First-principles data

Sodium at the lithium position (NaLi) in (H3O)LiSO4 in Pna21 (at the defect's most favorable μ limit) was studied in r²SCAN with HSE06 band edges, where its formation energy in the 0 charge state with the Fermi level at the valence band maximum equals 0.41 eV.